defect chalcopyrite CdIn2Se4 (I-4); r2SCAN+rVV10; binding energy of a hydrogen-like donor 20.5 meV; orbital radius of a hydrogen-like donor 34.9 Å; static permittivity that screens a point charge 10.1
amorphous Zn$_{0.39}$In$_{0.31}$Zr$_{0.3}$O$_{1.45}$; r2SCAN+rVV10 (remark: a learned potential made the glass); Cahill-Pohl minimum thermal conductivity at 300 K 0.94 W/(m K); Cahill-Pohl minimum thermal conductivity at high temperature 1.1 W/(m K); longitudinal speed of sound 5.31 km/s; transverse speed of sound 2.59 km/s
ZnPt$_2$Ti (I4/mmm); r2SCAN; absorption of a small sphere in water (400 to 700 nm) 9.2 μm²/μm³; absorption of a small sphere in water (700 to 1350 nm) 4.2 μm²/μm³
TiTa$_2$N$_3$ (P6$_3$/mmc); PBEsol (remark: without LO-TO splitting); top optical phonon 561 cm-1
GaRhZr$_6$ (R-3); r2SCAN; permittivity at 633 nm (ε1) -11; permittivity at 633 nm (ε2) 30
Os$_4$CeB$_4$ (P4$_2$/n); Boltzmann equation in r2SCAN (remark: without scattering by electrons or spins); ratio of the best direction's lattice thermal conductivity to the worst's at 300 K by the Boltzmann equation in r2SCAN 1.96; lattice thermal conductivity in its worst direction at 300 K by the Boltzmann equation in r2SCAN 12.12 W/(m K); mean lattice thermal conductivity in r2SCAN at 300 K 16.01 W/(m K)
AgCuZrTe3 (C2/m); r2SCAN+rVV10; energy above hull 0.0 meV/atom; cohesive energy 4.05 eV/atom; density 6.73 g/cm³; formation energy with spin-orbit coupling -0.581 eV/atom
Ga$_2$In$_2$PSb$_3$ (P3m1), -0.8% uniaxial strain along [0001]; PET-OMAD-S (machine-learned potential); lowest optical phonon at the zone centre (negative if imaginary) 25.57 cm⁻¹
orthorhombic Cd4Hg2SeSTe4 (C222), (001)-plane biaxial strain: -0.5%; GAM; theoretical band gap 0.0 eV
CuNiTi$_2$ (P4/mmm); r2SCAN; nearest neighbours (Ti–Ni) 2.60 Å; nearest neighbours (Ti–Cu) 2.65 Å
Nb$_3$Ta (P2/m), on the lattice of TaMo3; SCAN (remark: doubtful); mean Fermi velocity 4.762 10⁵ m/s
CaFe2Ga2C (P4/mmm); r2SCAN; interband ε2 (3 eV) 13; interband ε2 (5 eV) 8.2
BaCaZrSnO6 (F-43m), 119Sn Mössbauer spectrum; r2SCAN; isomer shift against CaSnO3 or SnO2 (Sn) 0.00 mm/s; quadrupole splitting (Sn) 0.00 mm/s
GeBiTe$_3$ (P-31m); r2SCAN+D3(BJ); lattice constant a 7.358 Å; lattice constant c 7.280 Å; density 6.464 g/cm³; mean distance to the nearest neighbour 2.669 Å; mean distance from Te to its nearest neighbour 2.590 Å
PtNi$_6$Co$_2$ (C2/m); r2SCAN; shear modulus 98.8 GPa; Young's modulus 258 GPa; Poisson ratio 0.31; density 11 g/cm³; hydrostatic bulk modulus 222 GPa; universal anisotropy index 1.1
Al$_6$GaYN$_8$ (P-42m); HSE06; theoretical widest gap near the Fermi level 3.931 eV; theoretical gap between filled and empty levels 3.931 eV